{"compound": "MgSnN2 (magnesium tin nitride)", "space_group": "P3m1, no. 156", "method": "WC", "unit-cell volume (4 atoms) [Å³]": 57.77}
{"compound": "Ba2BiTaO6", "space_group": "I4/m", "method": "LDA", "cell volume [Å³]": 305.9, "number of formula units Z": 2}
{"compound": "KAu(SO4)2", "space_group": "P-1, no. 2", "method": "r2SCAN", "unit cell volume (Z = 1) [Å³]": 169.2}
{"compound": "TiTa3C4", "space_group": "Pm-3m, no. 221", "method": "r2SCAN", "unit cell volume [Å³]": 87.12, "number of atoms in the cell": 8, "volume per atom [Å³]": 10.89}
{"compound": "ScMo3", "space_group": "Fm-3m", "method": "r2SCAN", "unit-cell volume [Å³]": 262.6, "number of formula units Z": 4, "volume per atom [Å³]": 16.41}
{"compound": "LaYH6O6", "space_group": "P-6, no. 174", "method": "MS2", "unit cell volume [Å³]": 130.1, "number of formula units Z": 1}
{"compound": "C18H34CoN4O14", "space_group": "P-1, no. 2", "method": "r2SCAN+rVV10", "unit cell volume [Å³]": 617.7, "number of formula units Z": 1}
{"compound": "Hf4S3Se5", "space_group": "Cm", "method": "MACE-MPA-0+D3(BJ) (machine-learned potential)", "unit cell volume [Å³]": 551.7, "number of atoms in the cell": 24}
{"compound": "ScPd2Mg2", "space_group": "P-3m1, no. 164", "method": "LDA", "unit cell volume (Z = 1) [Å³]": 92.36, "volume per atom [Å³]": 18.47}
{"compound": "K3Mn4O8", "space_group": "C2/m, no. 12", "method": "r2SCAN", "volume of the conventional unit cell (30 atoms) [Å³]": 387.9}
{"compound": "CsCl-type MgPd", "space_group": "Pm-3m", "method": "optB88-vdW", "cell volume (Z = 1) [Å³]": 31.93}
{"compound": "Ti4WGe5Sb5", "space_group": "P4/nmm", "method": "r2SCAN", "unit cell volume (Z = 2) [Å³]": 559.5}
{"compound": "C6H16Ga2Cl4N2", "space_group": "P-1, no. 2", "method": "rVV10", "conventional cell volume [Å³]": 337.2, "number of atoms in the cell": 30}
{"compound": "YCd", "space_group": "Pm-3m", "method": "PET-OMAD-S (machine-learned potential)", "unit cell volume (Z = 1) [Å³]": 50.21}
{"compound": "RuAuNi4Si6", "space_group": "Pmm2", "method": "HISS+SOC", "cell volume [Å³]": 146.0, "number of atoms in the cell": 12}
{"compound": "WVC", "space_group": "Pna2_1, no. 33", "method": "PBE", "conventional cell volume (Z = 4) [Å³]": 141.8, "volume per atom [Å³]": 11.81}